1. Mg-Rh-Pd compound Mg$_8$RhPd$_2$ (space group C2/m): DFT-r2SCAN unit cell volume (22 atoms) 401.7 Å³
2. YHfCu2 (space group P4/mmm): r²SCAN+SOC unit cell volume (4 atoms) 74.79 Å³